[r²SCAN] orthorhombic Mn4FeCo3 (space group Immm), (114) facet: work function = 4.7 eV
[PBEsol with spin–orbit coupling] tetragonal W3Mo (space group I4/mmm): superconducting temperature at other mu star (0.10) = 0.00 K, superconducting temperature at other mu star (0.16) = 0.00 K
[r2SCAN+rVV10] amorphous HfO2-Al2O3-Ta2O5 (19.2 mol% Al2O3 and 13.2 mol% Ta2O5, balance HfO2) (remark: a learned potential made the glass): Cahill-Pohl minimum thermal conductivity at 300 K = 0.95 W/(m K), Cahill-Pohl minimum thermal conductivity at high temperature = 1.1 W/(m K), longitudinal speed of sound = 4.95 km/s, transverse speed of sound = 2.63 km/s
[HSE06] tetragonal Ba2Ag2SeTeCl2 (space group P4mm): calculated smallest direct gap = 2.341 eV